Calculated properties

When monoclinic silver monoxide is calculated with derived from r2SCAN and from the RPA on the volume (on r2SCAN's orbitals), the decrease in size with the random phase approximation is 0.2 %.

We ran derived from r2SCAN and from the RPA on the volume (on r2SCAN's orbitals) on AgAlTe2 (space group I-42d) and found that its decrease in size with the random phase approximation is 0.7 %.